Calculated properties

Q: What does GGA-PBEsol give for GaSbP2 (space group P-4m2)?
A: The unit cell volume is 96.87 Å³ and the number of atoms in the cell is 4.

Task: estimate the MACE-MPA-0+D3(BJ) (machine-learned potential) result for monoclinic Mo3WSe4S4 (space group No. 8).
Answer: unit cell volume 458.0 Å³ and number of formula units Z 2

Q: What does r²SCAN give for rhombohedral Hf2Mn3Co (space group No. 166)?
A: The unit cell volume (hexagonal axes, 18 atoms) is 276.3 Å³ and the volume per atom is 15.35 Å³.

Task: estimate the PET-OMat-S (machine-learned potential) result for InBi (space group P63/mmc).
Answer: unit cell volume (Z = 2) 128.1 Å³

Q: What does GGA-PBEsol give for ZrPtZnIn (space group Imm2)?
A: The unit cell volume is 140.3 Å³ and the number of atoms in the cell is 8.

Task: estimate the r²SCAN result for orthorhombic Ta2VRu3 (space group No. 51).
Answer: unit cell volume (Z = 2) 179.6 Å³

Task: estimate the GGA-PBE result for B2 CoAl (space group Pm-3m).
Answer: unit cell volume (2 atoms) 23.13 Å³

Task: estimate the GGA-PBEsol result for tetragonal Sr2HfTiO6 (space group No. 87).
Answer: unit cell volume 252.5 Å³ and number of formula units Z 2

Task: estimate the r²SCAN result for CuCl (space group P-3).
Answer: unit cell volume (Z = 8) 326.1 Å³ and volume per atom 20.38 Å³

Q: What does r2SCAN+D3(BJ) give for orthorhombic YAlSi (space group No. 63)?
A: The unit cell volume is 259.0 Å³, the number of formula units Z is 4 and the volume per atom is 21.59 Å³.

Q: What does r²SCAN give for orthorhombic BiGeS4 (space group No. 18)?
A: The unit cell volume (24 atoms) is 643.4 Å³ and the volume per atom is 26.81 Å³.

Task: estimate the r²SCAN result for Au3Sn2Bi (space group P21/m).
Answer: unit cell volume (Z = 2) 287.1 Å³

Q: What does r2SCAN+rVV10 give for rhombohedral HgGa3 (space group No. 166)?
A: The unit cell volume (hexagonal axes) is 463.9 Å³ and the number of formula units Z is 6.

Q: What does HSE give for tetragonal ScMnRuSi2 (space group No. 119)?
A: The unit cell volume is 154.5 Å³ and the number of atoms in the cell is 10.

Task: estimate the GGA-PBEsol result for tetragonal CaPb4S5 (space group No. 87).
Answer: unit cell volume 502.8 Å³ and number of formula units Z 2

Task: estimate the EAM (force field) result for B2 NiTi.
Answer: unit cell volume (Z = 1) 28.30 Å³

Task: estimate the r²SCAN result for trigonal Ca2C3H3IBr3 (space group No. 147).
Answer: unit cell volume 523.4 Å³ and number of atoms in the cell 24

Q: What does LDA give for orthorhombic TaNbSi (space group No. 69)?
A: The unit cell volume (Z = 8) is 373.8 Å³.

Task: estimate the HSE result for rhombohedral CoAl3O6 (space group No. 146).
Answer: unit cell volume (hexagonal axes) 253.5 Å³ and number of atoms in the cell 30

Q: What does PET-MAD-S 1.6 (machine-learned potential) give for Cd2Sn2AsSb3 (space group C2)?
A: The unit cell volume (16 atoms) is 530.3 Å³.

Q: What does r²SCAN give for tetragonal CoPt4Be3 (space group No. 139)?
A: The unit cell volume is 192.8 Å³ and the number of atoms in the cell is 16.

Q: What does r²SCAN give for tetragonal CsBe4P3 (space group No. 123)?
A: The unit cell volume is 137.1 Å³ and the number of atoms in the cell is 8.

Q: What does mBEEF give for hexagonal TaIrGe (space group No. 187)?
A: The unit cell volume is 44.52 Å³ and the number of formula units Z is 1.

Task: estimate the TM result for TaAl5 (space group R32).
Answer: unit cell volume (hexagonal axes, 18 atoms) 284.3 Å³